First-principles data

Compound  Space group  Theory  Result
SnCd₂GeO₆  #146  GGA-PBEsol  unit cell volume (hexagonal axes, 30 atoms) 340.5 Å³
InCu₂  #227  HSE  conventional cell volume 362.7 Å³; number of atoms in the cell 24; volume per atom 15.11 Å³
orthorhombic-I HfO₂  -  SevenNet-0 (machine-learned potential)  cell volume V 279.6 Å³; number of atoms in the cell 24; volume per atom 11.65 Å³
TiAl  P63/mmc  MS2  unit cell volume (4 atoms) 66.42 Å³
Zn₅Cu₆Ir₆Gd₂  #166  r²SCAN  volume of the unit cell (hexagonal axes) 852.1 Å³; number of atoms in the cell 57
NbV₄C₄  #87  r2SCAN+SOC  unit cell volume (Z = 2) 186.0 Å³
Mo₂Se₃Te  #164  r2SCAN+D3(BJ)  volume of the unit cell 259.4 Å³; number of formula units Z 2
SnSO  #18  r2SCAN+rVV10  cell volume V (12 atoms) 224.8 Å³
ScInGaCrO6  R3  r²SCAN  volume of the conventional unit cell (hexagonal axes, Z = 3) 327.3 Å³
Li₃Sr  #221  DFT-LDA  unit cell volume (Z = 1) 116.6 Å³
SnMg₄Ge  #123  r²SCAN  unit cell volume (6 atoms) 141.8 Å³; volume per atom 23.64 Å³
Rh₂CaGe₂  #139  r²SCAN  conventional cell volume (Z = 2) 178.8 Å³; volume per atom 17.88 Å³